PbSn3O5 (P2_1) was studied in r²SCAN, where its unit cell volume equals 300.6 Å³ and its number of formula units Z equals 2.

Within PET-MAD-S 1.6 (machine-learned potential), MgCd2STe2 (Cm) is found to have a unit cell volume (Z = 2) of 371.3 Å³.